DFT results

Task: estimate the r2SCAN result for Ta3Ru4Zn in Pmmm.
Answer: interband part of Im ε(ω) at a photon energy of 3 eV 27 and interband part of Im ε(ω) at a photon energy of 5 eV 14

Task: estimate the r2SCAN+rVV10 result for a monoclinic Pd7Se2(100)/fcc Pd(111) stack, fit 2.
Answer: work of interfacial separation 2.61 J/m^2, shortest distance across the interface 2.61 Å and contact potential difference Φ(Pd7Se2) − Φ(Pd) -0.186 eV